DFT results

1. YbAg2Si2 (space group I4/mmm): r2SCAN cell volume V (Z = 2) 185.1 Å³
2. Li5NiSb2 (space group P-4m2): r2SCAN cell volume V (8 atoms) 126.9 Å³, volume per atom 15.86 Å³
3. Hg2SeTe (space group P3m1): PBE cell volume V 135.7 Å³, number of formula units Z 1
4. CdZn3W4Se16 (space group P2): PBEsol cell volume V 539.7 Å³, number of formula units Z 1